NiTh2O4 [P-3m1] | DFT-r2SCAN (remark: the magnetic order is undecided) | total magnetic moment: 0.74 μB/formula unit
La2Rh3 [Cmce] | DFT-r2SCAN | net moment per formula unit: 0.00 μB